When CsHfF5 in Cm is calculated with r2SCAN meta-GGA, the unit-cell volume (14 atoms) is 233.9 Å³.